DFT results

Within r2SCAN, tetragonal intermetallic LaMo₅ (P4/mmm) is found to have a volume of the unit cell (6 atoms) of 108.8 Å³ and a volume per atom of 18.14 Å³.

Within r²SCAN+rVV10, hexagonal FRb₃S₂ (P6₃/m) is found to have a volume of the unit cell of 345.5 Å³ and a number of formula units Z of 2.

monoclinic silver magnesium indium selenide AgMgInSe₃ (Cm) was studied in r²SCAN+rVV10, where its volume of the unit cell equals 325.2 Å³, its number of formula units Z equals 2 and its volume per atom equals 27.10 Å³.

Within r²SCANh, trigonal calcium gallium nitride CaGa₆N₆ (P3̄m1) is found to have a volume of the unit cell (Z = 1) of 156.8 Å³ and a volume per atom of 12.06 Å³.

Within r²SCAN+rVV10, CaAs3 (P-1) is found to have a volume of the unit cell of 183.9 Å³ and a number of atoms in the cell of 8.

rhombohedral potassium yttrium indium chloride KYIn₂Cl₆ (R3) was studied in PBEsol, where its volume of the unit cell (hexagonal axes, Z = 3) equals 959.7 Å³.

Within r2SCAN, SrPtZn2 (Pnma) is found to have a volume of the unit cell of 326.6 Å³ and a number of formula units Z of 4.

Within PBE, CrSeCl (I41md) is found to have a volume of the unit cell of 535.0 Å³ and a number of atoms in the cell of 24.

orthorhombic intermetallic WNi₂ (Immm) was studied in PET-OMat-S (machine-learned potential), where its volume of the unit cell equals 74.37 Å³ and its number of atoms in the cell equals 6.

Within r²SCAN+U, tetragonal barium vanadium oxide Ba₃VO₅ (I4/mcm) is found to have a volume of the unit cell of 628.2 Å³, a number of atoms in the cell of 36 and a volume per atom of 17.45 Å³.

Ca3MgPb2 (I-42d) was studied in r2SCAN, where its volume of the unit cell (Z = 4) equals 813.4 Å³.

cubic hafnium nickel silicide HfNiSi (F4̄3m) was studied in r2SCAN, where its volume of the unit cell equals 189.4 Å³ and its number of formula units Z equals 4.

TeMoO6 (P4mm) was studied in SevenNet-0 (machine-learned potential), where its volume of the unit cell (Z = 1) equals 113.4 Å³ and its volume per atom equals 14.18 Å³.

tetragonal niobium nickel platinum silicide Nb₄NiPt₃Si₈ (I4̄2m) was studied in PBEsol, where its volume of the unit cell equals 469.9 Å³, its number of atoms in the cell equals 32 and its volume per atom equals 14.69 Å³.

triclinic Al₂BaI₆Te (P1) was studied in r2SCAN, where its volume of the unit cell equals 442.2 Å³ and its number of atoms in the cell equals 10.

Within r2SCAN, trigonal intermetallic Tc₂Fe₇ (P3̄m1) is found to have a volume of the unit cell of 109.9 Å³, a number of formula units Z of 1 and a volume per atom of 12.21 Å³.